DFT results

- Zn7Pd2Sc3 (C2/m), Pt incorporated on the Pd sublattice (Pt_Pd), 1 in 6: PBEsol substitution energy E_sub -0.27 eV
- InZr2N (P63/mmc), Na incorporated on the Zr sublattice (Na_Zr), 1 in 16: PET-OMAD-S (machine-learned potential) substitution energy E_sub 2.25 eV
- Al2Pd (Pnma), Cd incorporated on the Al sublattice (Cd_Al) (10-fold site), 1 in 16: PBEsol substitution energy E_sub 0.40 eV
- VCo3 (Pm-3m), Sb substituting for Co, 1 in 24: r2SCAN substitution energy E_sub 0.82 eV
- 2H-BaNiO3 (P63/mmc), Si substituting for O, 1 in 18: HSE06 (remark: doubtful: it includes the strain energy of another functional's geometry) substitution energy E_sub -1.30 eV
- Hf3Te2 (I4/mmm), Fe incorporated on the Hf sublattice (Fe_Hf) (13-fold site), 1 in 15: rVV10 substitution energy E_sub 1.53 eV
- Pd5Y2Si2 (P4/mmm), As incorporated on the Si sublattice (As_Si), 1 in 8: PBEsol substitution energy E_sub 0.32 eV
- ordered ScSe0.25S0.75 (Cmmm), P incorporated on the S sublattice (P_S) (site 1 of 2), 1 in 12: r2SCAN substitution energy E_sub 0.45 eV